DFT results

When Ba2SnAsP [P21/m] is calculated with r2SCAN+rVV10, the main component V_zz of the EFG tensor at P is -7.40 ×10²¹ V/m² and the η of the EFG at P is 0.84.